Computed values

Task: estimate the HSE06 result for the N(S)–Nb(Mo) complex in 2H-molybdenum(IV) sulfide (remark: shallow levels aren't counted).
Answer: highest charge state in which the defect is stable 0 e and lowest charge at which the defect is stable -2 e

Task: estimate the HSE06 result for the N(O) defect in rutile stannic oxide (P4₂/mnm, tetragonal) (remark: N_O(+5) can rearrange into a lower defect; N_O(+5) may not be converged; the host may rearrange around N_O(+5); shallow levels aren't counted).
Answer: highest charge state in which the defect is stable 5 e

Q: What does HSE06 give for the Ge(Ga)–Fᵢ complex in hexagonal gallium(III) nitride (remark: shallow levels aren't counted)?
A: The highest charge state in which the defect is stable is 2 e and the lowest charge at which the defect is stable is 0 e.

Task: estimate the HSE06 result for the Y(Al)–Nᵢ complex in wurtzite aluminum nitride (remark: shallow levels aren't counted).
Answer: highest charge state in which the defect is stable 3 e and lowest charge at which the defect is stable -3 e

Q: What does HSE06 give for the Cu(Zn)–Liᵢ complex in B4 zinc(II) oxide (remark: shallow levels aren't counted)?
A: The highest charge state in which the defect is stable is 1 e and the lowest charge at which the defect is stable is 0 e.

Task: estimate the HSE06 result for Ta on Zr's site next to a vacancy of Zr in monoclinic ZrO2 (P21/c) (remark: the host may rearrange around Ta_Zr–v_Zr(+1); shallow levels aren't counted).
Answer: highest charge state in which the defect is stable 1 e

Q: What does HSE06 give for the Si(Sc)–V(O) complex in cubic scandium(III) oxide (remark: shallow levels aren't counted)?
A: The highest charge state in which the defect is stable is 3 e and the lowest charge at which the defect is stable is -3 e.

Task: estimate the HSE06 result for the Zn(Ga)–V(As) complex in CuAu-I ordered In₀.₅Ga₀.₅As (alloy in an ordered configuration) (remark: shallow levels aren't counted).
Answer: highest charge state in which the defect is stable 2 e and lowest charge at which the defect is stable 0 e

Task: estimate the HSE06 result for the C(O)–Liᵢ complex in beta-gallia (C2/m, monoclinic) (remark: C_O–Li_i(+5) may not be converged; the host may rearrange around C_O–Li_i(+5); shallow levels aren't counted).
Answer: highest charge state in which the defect is stable 5 e

Task: estimate the HSE06 result for the N(C)–Sn(C) complex in diamond (carbon) (remark: shallow levels aren't counted).
Answer: highest charge state in which the defect is stable 1 e and lowest charge at which the defect is stable -1 e

Q: What does HSE06 give for the Sn(Hf)–Y(Hf) complex in baddeleyite-type hafnium dioxide (remark: shallow levels aren't counted)?
A: The highest charge state in which the defect is stable is 1 e and the lowest charge at which the defect is stable is -3 e.

Q: What does HSE06 give for the N(O)–Na(Mg) complex in rocksalt magnesia (remark: N_O–Na_Mg(+4) may not be converged; shallow levels aren't counted)?
A: The highest charge state in which the defect is stable is 4 e.

Task: estimate the HSE06 result for the Sn(Ga)–V(O) complex in InGaZnO₄ (IGZO) (P2/m, monoclinic) (alloy in an ordered configuration) (remark: shallow levels aren't counted).
Answer: highest charge state in which the defect is stable 3 e and lowest charge at which the defect is stable 1 e